Calculated properties

Rb2PtSe2 (Cmc21) was studied in r2SCAN+rVV10, where its conventional cell volume equals 593.8 Å³ and its number of atoms in the cell equals 20. Within DFT-HSE06, orthorhombic PtNiB₂ (#31) is found to have a conventional cell volume of 76.33 Å³ and a number of formula units Z of 2.